- rhombohedral Br6 Cs1 In1 Na2 [R3, #146]: r2SCAN+rVV10 distance to the next valence band 0.00 eV
- tetragonal Br2 Cl4 Rb2 Rh1 [I4/mmm, #139]: r2SCAN+rVV10 permittivity at 633 nm (ε1) 4.5, permittivity at 633 nm (ε2) 0.17
- monoclinic Bi2 O7 Te2 [C2/m, #12]: r²SCAN elastic constant (C11) 141 GPa, elastic constant (C12) 14.1 GPa, elastic constant (C13) 46.3 GPa, elastic constant (C22) 47.9 GPa, elastic constant (C23) 8.4 GPa, elastic constant (C33) 50.5 GPa
- BaGa2Te2Se2 [Cccm]: r2SCAN+rVV10 (remark: without LO-TO splitting) top optical phonon 265 cm-1
- trigonal Br4 Cl3 Se1 Ti3 [P3, #143]: r2SCAN+U+rVV10 net moment 0.3 μB/atom
- tetragonal Co1 In1 Y2 [P4/mmm, #123]: r²SCAN mean interband ε2 from 800 to 2500 nm 18
- triclinic C₇H₈N₂O₈ [P1̄, #2]: r2SCAN+rVV10 shifted to the HSE06 gap onset of direct absorption at 1 per μm 4.24 eV, calculated onset above band gap 0.22 eV, onset of direct absorption at 10 per μm 4.46 eV, direct absorption at 589 nm 0.00 per μm, efficiency of an ideal solar cell 0.5 μm thick by direct absorption 0.0 %
- monoclinic Ba1 Hg3 Mg2 O6 [C2/m, #12]: r²SCAN (remark: without LO-TO splitting) top optical phonon 677 cm-1
- monoclinic Bi1 Ca2 Ga1 O6 [P2₁/c, #14], oxygen vacancy (V_{O}), site 4e at 0.26 0.7 0.05: r2SCAN with HSE06 band edges (remark: further charges may be stable) unpaired electrons (charge +2) 0.00, unpaired electrons (charge +1) 1, unpaired electrons (charge 0) 0.00
- tetragonal Rh2 Ru1 Y4 [I4/mmm, #139]: r²SCAN unscreened plasma energy of free electrons 4.33 eV, least unscreened plasma energy over polarisations 4.17 eV, lowest plasmon 11.04 eV, plasmonic quality −ε1/ε2 at 633 nm 0.12, sunlight absorbed by an opaque piece 42 %, daylight through a 10 nm film 34 %
- As in place of Si at the interface of Al(001) on Si(001), 1.69×10¹⁴ per cm²: r²SCAN (remark: a lone dopant may differ; an idealized interface; this method failed its lab check) shift of the electron barrier (doped less clean) -0.10 eV
- (111̄)-oriented monoclinic Cs1 F7 Sb2 surface [C2/c, #15], terminated by F over F, from the bulk band edges: HSE06 surface electron affinity 1.9 eV
- hexagonal B1 Er1 Ni4 [P6/mmm, #191]: r²SCAN phonon energy below which half of the resistivity at 77 K lies 13 meV
- triclinic Ga1 In1 Se3 Te1 Zn1 [P1, #1]: r2SCAN + spin-orbit coupling undoped Seebeck coefficient (best conducting, 900 K) -386 μV/K, undoped Seebeck coefficient (second, 900 K) -729 μV/K, undoped Seebeck coefficient (third, 900 K) -607 μV/K
- orthorhombic In1 N6 Sc4 Y1 [Pmmm, #47]: PET-OMAD-S+D3(BJ) (machine-learned potential) lowest optical phonon at the zone centre (negative if imaginary) 111.8 cm⁻¹
- rhombohedral Mo1 Na4 O8 Sc3 [R3̄m, #166]: HSE06 sizes of the largest moments within atomic spheres (Mo) 1.72 μB
- monoclinic Ag3 Sb1 Se6 Y2 [C2/m, #12]: r2SCAN shifted to the HSE06 gap refractive index at 589 nm (at 39° from a) 4.12, refractive index at 589 nm (at 50° from c) 4.49, refractive index at 589 nm (along b) 4.89
- zinc-blende InP [F4̄3m, #216], magnesium-tin pair (Mg_{In}–Sn_{In}): HSE06 net spin moment (charge 0) 0 μB
- orthorhombic Al1 N2 Sc1 [Pmc2₁, #26]: HSE06 least vertical distance from the electrons' band to the next, near its edge, in HSE06, up to 5 eV 0.30 eV
- SrLa2HfO6 [R3]: r²SCAN mean on site force constant (Sr) 150 N/m, mean on site force constant (La) 188 N/m, mean on site force constant (Hf) 356 N/m, mean on site force constant (O) 145 N/m
- LiBeN [P21/c], Co on Li's site: r2SCAN with HSE06 band edges emission width at 300 K (hole capture at charge 0) 0.60 eV
- monoclinic Mn1 Ta2 Te4 [C2/m, #12]: r²SCAN field gradient Vzz (Mn) -2.25 ×10²¹ V/m², field gradient's asymmetry (Mn) 0.75, quadrupole coupling size (Mn) 17.9 MHz, highest NQR line (Mn) 4.95 MHz, field gradient Vzz (Ta) -6.80 ×10²¹ V/m², field gradient's asymmetry (Ta) 0.37
- monoclinic Cr1 P2 Rb1 Se7 [C2, #5]: r2SCAN+rVV10 nearest neighbours (P–Se) 2.18 Å, nearest neighbours (Cr–Se) 2.53 Å, nearest neighbours (Rb–Se) 3.49 Å
- rhombohedral As2 Ru3 Ti2 [R3m, #160]: r2SCAN + spin-orbit coupling (remark: The undoped crystal's own electrons and holes change the coefficient by 10 μV/K or more up to 10¹⁸ per cm³ at 600 K and up to 10¹⁹ at 900 K, and the second set's often at heavier doping and lower temperature too. Those values hang on the gap, and on giving electrons and holes the same relaxation time. r2SCAN usually makes a gap too narrow. HSE06 gives these bands a gap of 0.86 eV) undoped Seebeck coefficient (300 K) 173 μV/K, undoped Seebeck coefficient (600 K) 115 μV/K, undoped Seebeck coefficient (900 K) 148 μV/K
- forsterite (Mg₂SiO₄) [Pnma, #62], conduction-band electrons: HSE06 + spin-orbit coupling Seebeck coefficient at 900 K (doping 1e+18 per cm³) -526 μV/K, Seebeck coefficient at 900 K (doping 1e+19 per cm³) -330 μV/K, Seebeck coefficient at 900 K (doping 1e+20 per cm³) -150 μV/K
- rhombohedral Cl6 Hg1 Np1 Tl2 [R3, #146]: r2SCAN+rVV10 energy above hull 104 meV/atom, cohesive energy 3.37 eV/atom, density 5.00 g/cm³, formation energy with spin-orbit coupling -1.494 eV/atom
- orthorhombic Al1 As1 Ga2 N2 [Imm2, #44]: PBEsol lowest optical phonon at the zone centre (negative if imaginary) 99.42 cm⁻¹
- monoclinic Ca1 Rb2 Se4 Th1 [P2/m, #10]: HSE06 calculated widest gap near the Fermi level 2.799 eV, calculated gap between filled and empty levels 2.799 eV
- rhombohedral Pt5 Sc1 Sn5 Zr4 [R3m, #160]: r²SCAN field gradient Vzz (Sc) -0.59 ×10²¹ V/m², field gradient's asymmetry (Sc) 0.00, quadrupole coupling size (Sc) 3.13 MHz, highest NQR line (Sc) 0.670 MHz
- RbMnPS4 [I4/mcm]: r2SCAN+rVV10 hole mass (in the ab plane) 8.0 m_e, hole mass (along c) 16 m_e
- tetragonal C2 Cr2 Sr1 [I4/mmm, #139], +1% biaxial strain in the (001) plane: r²SCAN volume 15 Å³/atom
- tetragonal Al1 Ba1 Mg1 Zn2 [I4̄m2, #119]: r²SCAN mean Bader basin volume (Ba) 27.9 Å³, mean Bader basin volume (Mg) 9.0 Å³, mean Bader basin volume (Zn) 29.3 Å³, mean Bader basin volume (Al) 23.8 Å³